DD-RSH-CAM gives a platinum atom occupying a zirconium lattice site (Pt_Zr) in monoclinic zirconium dioxide a (+/0) defect level above the top of the valence band of 1.67 eV, a (+/0) defect level below the bottom of the conduction band of 4.61 eV, a (0/2-) defect level above the top of the valence band of 3.38 eV, a (0/2-) defect level below the bottom of the conduction band of 2.90 eV, a (2-/4-) defect level above the top of the valence band of 5.21 eV and a (2-/4-) defect level below the bottom of the conduction band of 1.06 eV. hybrid DFT (HSE06) gives an iron atom occupying a niobium lattice site (Fe_Nb) in rhombohedral LN (R3c, no. 161) (remark: further charges may be stable) a (0/2-) defect level above the top of the valence band of 1.55 eV, a (0/2-) defect level below the bottom of the conduction band of 3.57 eV, a (2-/3-) defect level above the top of the valence band of 4.00 eV and a (2-/3-) defect level below the bottom of the conduction band of 1.12 eV. hybrid DFT (HSE06) predicts that an oxygen self-interstitial (Oᵢ) in melt-quenched amorphous ZrSiO (atomic ratio Zr:Si:O = 16.7:16.7:66.7) (mean value for the sites sampled) (remark: this method failed its lab check; a learned potential made the glass) has a (+/0) defect level above the top of the valence band of 1.30 eV, a (+/0) defect level below the bottom of the conduction band of 4.26 eV, a (0/-) defect level above the top of the valence band of 2.75 eV, a (0/-) defect level below the bottom of the conduction band of 2.82 eV, a (-/2-) defect level above the top of the valence band of 1.55 eV and a (-/2-) defect level below the bottom of the conduction band of 4.01 eV. DD-RSH-CAM gives a lithium atom occupying a magnesium lattice site (Li_Mg) in tetragonal MgBeS₂ (I4̄2d, no. 122) a (+/-) defect level above the top of the valence band of 1.25 eV and a (+/-) defect level below the bottom of the conduction band of 3.75 eV. r²SCAN with HSE06 band edges gives a copper interstitial defect (Cuᵢ) in wurtzite beryllium telluride a (+/0) defect level above the top of the valence band of 1.99 eV, a (+/0) defect level below the bottom of the conduction band of 0.92 eV, a (0/-) defect level above the top of the valence band of 2.41 eV and a (0/-) defect level below the bottom of the conduction band of 0.50 eV. r²SCAN with HSE06 band edges gives N on O's site in cristobalite-type BPO4 (I-4) a (+/0) defect level above the top of the valence band of 1.63 eV, a (+/0) defect level below the bottom of the conduction band of 7.89 eV, a (0/-) defect level above the top of the valence band of 3.93 eV and a (0/-) defect level below the bottom of the conduction band of 5.58 eV. r²SCAN with HSE06 band edges gives a phosphorus atom occupying a silicon lattice site (P_Si) in monoclinic Al₄SiO₈ (C2/m, no. 12) a (+/0) defect level above the top of the valence band of 4.87 eV, a (+/0) defect level below the bottom of the conduction band of 1.76 eV, a (0/-) defect level above the top of the valence band of 4.96 eV and a (0/-) defect level below the bottom of the conduction band of 1.67 eV. hybrid DFT (HSE06) gives Se vacancy in SrCuSeF (P4/nmm) a (2+/0) defect level above the top of the valence band of 0.45 eV, a (2+/0) defect level below the bottom of the conduction band of 2.04 eV, a (0/-) defect level above the top of the valence band of 2.44 eV and a (0/-) defect level below the bottom of the conduction band of 0.05 eV. hybrid DFT (HSE06) gives Al on Mg's site in MgCdSe2 (P-4m2) (remark: further charges may be stable) a (+/0) defect level above the top of the valence band of 2.46 eV and a (+/0) defect level below the bottom of the conduction band of 0.04 eV. r²SCAN+rVV10 with HSE06 band edges gives a chlorine atom occupying a sulfur lattice site (Cl_S) in monoclinic BiS₂ (bismuth disulfide) (C2/m, no. 12) (Wyckoff site 4i, x = 0.16, y = 0, z = 0.84) a (+/-) defect level above the top of the valence band of 1.26 eV and a (+/-) defect level below the bottom of the conduction band of 0.43 eV. hybrid DFT (HSE06) gives interstitial Ni in amorphous HfSiO4 (mean over sites) (remark: this method failed its lab check; a learned potential made the glass) a (2+/+) defect level above the top of the valence band of 3.00 eV, a (2+/+) defect level below the bottom of the conduction band of 2.94 eV, a (+/0) defect level above the top of the valence band of 4.64 eV and a (+/0) defect level below the bottom of the conduction band of 1.30 eV. r²SCAN with HSE06 band edges predicts that a nitrogen atom occupying an oxygen lattice site (N_O) in normal spinel magnesium orthotitanate (Fd3̄m, no. 227) has a (+/0) defect level above the top of the valence band of 1.86 eV, a (+/0) defect level below the bottom of the conduction band of 4.44 eV, a (0/-) defect level above the top of the valence band of 2.82 eV and a (0/-) defect level below the bottom of the conduction band of 3.48 eV.